When NbTaV (Imma) is calculated with vdW-DF3-opt2, the cell volume V (Z = 4) is 201.1 Å³.

We ran vdW-DF3-opt2 on In2GaAsSb2 (P-4m2) and found that its conventional cell volume (12 atoms) is 373.8 Å³ and its volume per atom is 31.15 Å³.

When TaS (I41md) is calculated with r2SCAN, the unit cell volume is 122.6 Å³ and the number of formula units Z is 4.

We ran r2SCAN on In3Al3P2As4 (P3m1) and found that its cell volume is 296.2 Å³ and its number of formula units Z is 1.

We ran PBE on V3Co2NiSi3 (P3m1) and found that its volume of the unit cell is 122.2 Å³ and its number of formula units Z is 1.

When MgLiP (P4/nmm) is calculated with HSE06, the unit cell volume is 94.61 Å³ and the number of formula units Z is 2.

When ordered SrGe2Te2.5S0.5 (C2/m) is calculated with LDA, the unit cell volume (24 atoms) is 659.9 Å³.

We ran r2SCAN on EuPt4Ge12 (Im-3) and found that its cell volume V (Z = 2) is 649.4 Å³ and its volume per atom is 19.10 Å³.

We ran HSE06 on lanthanum niobate (I4_1/amd) and found that its volume of the unit cell is 394.2 Å³ and its number of atoms in the cell is 24.

We ran vdW-DF-C09 on IrRu3 (Imm2) and found that its unit cell volume is 108.7 Å³, its number of atoms in the cell is 8 and its volume per atom is 13.58 Å³.

When TlNiSbCl6 (P312) is calculated with r²SCAN+U+rVV10, the conventional cell volume (Z = 1) is 258.6 Å³.

We ran r2SCAN on PbMg4S3Se2 (Imm2) and found that its unit cell volume is 526.2 Å³ and its number of atoms in the cell is 20.